DFT results

PET-OMAD-S (machine-learned potential) predicts that Y2ScC (C2/c) has a cell volume of 360.8 Å³, a number of atoms in the cell of 16 and a volume per atom of 22.55 Å³.
r2SCAN+rVV10 gives Tl3CrSe3 (P21/m) a cell volume V of 371.4 Å³ and a number of formula units Z of 2.
optB86b-vdW gives WReSe3Te (P3m1) a volume of the unit cell (Z = 2) of 256.3 Å³.
DFT (r2SCAN) gives Ti3Pt2Ga2 (C2/m) a unit cell volume of 439.9 Å³ and a number of atoms in the cell of 28.
hybrid DFT (HSE06) predicts that AuSn2 (C2/c) has a cell volume V (12 atoms) of 284.6 Å³.
DFT-PBEsol gives HfZrTi2O8 (Imm2) a volume of the unit cell of 274.5 Å³ and a number of atoms in the cell of 24.
MACE-MPA-0+D3(BJ) (machine-learned potential) gives MgGa2HfO6 (R3) a unit cell volume (hexagonal axes, 30 atoms) of 318.6 Å³.
r2SCAN+rVV10 predicts that In3AlSe6 (P1) has a cell volume of 276.4 Å³, a number of formula units Z of 1 and a volume per atom of 27.64 Å³.
DFT (r2SCAN) predicts that MgBO2F (I-42m) has a unit cell volume of 171.2 Å³, a number of formula units Z of 4 and a volume per atom of 8.560 Å³.
hybrid DFT (HSE06) predicts that CuCo2Al3 (P4/mmm) has a unit cell volume of 70.69 Å³ and a number of atoms in the cell of 6.
PBE+D3(BJ) gives TaMoSe4 (Cm) a unit cell volume of 243.0 Å³ and a number of formula units Z of 2.
r2SCAN+rVV10 gives Sb3S4 (C2/m) a cell volume of 350.4 Å³, a number of atoms in the cell of 14 and a volume per atom of 25.03 Å³.
LDA+U predicts that AgSc2AlO5 (P3m1) has a cell volume of 102.5 Å³ and a number of formula units Z of 1.
DFT (r2SCAN) predicts that Tl4In2Cr3HfTi2Se16 (C2) has a unit-cell volume of 1515 Å³, a number of atoms in the cell of 56 and a volume per atom of 27.05 Å³.
DFT (r2SCAN) predicts that BiSbOTe2 (Cmc21) has a volume of the conventional unit cell (20 atoms) of 565.1 Å³.
DFT (LDA) predicts that KBiTi2O6 (Fm-3m) has a cell volume V (Z = 4) of 455.7 Å³.
DFT-PBEsol predicts that K8CoCuP4 (P2/m) has a unit-cell volume of 452.8 Å³ and a number of atoms in the cell of 14.
TM gives Cu3TaSe3Te (R3m) a cell volume (hexagonal axes) of 539.5 Å³ and a number of formula units Z of 3.
DFT (r2SCAN) gives YMg3Ag (P21/m) a volume of the unit cell (10 atoms) of 233.8 Å³.
PET-OMat-S (machine-learned potential) gives La2NiGa6 (Fm-3m) a unit-cell volume (Z = 4) of 721.2 Å³.
DFT-PBEsol predicts that YIn2S3 (P-3m1) has a unit cell volume of 141.7 Å³, a number of atoms in the cell of 6 and a volume per atom of 23.62 Å³.
MACE-MPA-0 (machine-learned potential) gives strontium germanate (SrGeO3) (R32) a unit cell volume (hexagonal axes, Z = 6) of 398.2 Å³.
DFT-PBEsol predicts that VMnCoPt (P-1) (remark: doubtful) has a unit-cell volume (Z = 1) of 48.52 Å³.
MACE-MPA-0 (machine-learned potential) gives SRO (SrRuO3) (I4/mcm) a volume of the conventional unit cell (20 atoms) of 251.0 Å³.